Formula & Symmetry & Functional & Result \\
\hline
Pa3PuO8 & Pm-3m & DFT (r2SCAN) & Pa spin moment magnitude (with SOC) 0.17 Bohr magnetons; Pu spin moment magnitude (with SOC) 4.23 Bohr magnetons; total ms (with SOC) 5.47 μB per formula unit \\
VSnTlCl6 & P312 & r2SCAN+U+rVV10 & V spin moment magnitude (with SOC) 1.80 Bohr magnetons; total ms (with SOC) 2.00 μB per formula unit \\
SnVTi6 & Amm2 & DFT (r2SCAN) & V spin moment magnitude (with SOC) 2.29 Bohr magnetons; total ms (with SOC) 1.17 μB per formula unit \\
AuCu4Mn & Pmmm & DFT (r2SCAN) & Mn spin moment magnitude (with SOC) 3.89 Bohr magnetons \\
Tl2PbCuN6O12 & Fmmm & DFT (r2SCAN) & Cu spin moment magnitude (with SOC) 0.54 Bohr magnetons; total ms (with SOC) 1.00 μB per formula unit \\
GaCmO3 & Pnma & DFT (r2SCAN) & absolute local spin moment on curium including SOC 6.22 Bohr magnetons \\
PuCsSF2 & Cmcm & DFT (r2SCAN) & Pu spin moment magnitude (with SOC) 4.02 Bohr magnetons; total ms (with SOC) 4.84 μB per formula unit \\
K2SrNpO4 & P2/m & r2SCAN+U & Np spin moment magnitude (with SOC) 2.45 Bohr magnetons; total ms (with SOC) 2.87 μB per formula unit \\
MnAm2O2Se2 & P-4m2 & DFT (r2SCAN) & Mn spin moment magnitude (with SOC) 4.17 Bohr magnetons; Am spin moment magnitude (with SOC) 5.20 Bohr magnetons \\
Ir2RuMn & P4/mmm & DFT (r2SCAN) & Mn spin moment magnitude (with SOC) 3.28 Bohr magnetons; Ru spin moment magnitude (with SOC) 0.66 Bohr magnetons \\
PuRb2I2Br4 & C2/m & r2SCAN+U & Pu spin moment magnitude (with SOC) 3.88 Bohr magnetons \\
CeNiNpS4 & P21/m & DFT (r2SCAN) & Ce spin moment magnitude (with SOC) 0.84 Bohr magnetons; Ni spin moment magnitude (with SOC) 0.27 Bohr magnetons; Np spin moment magnitude (with SOC) 3.30 Bohr magnetons \\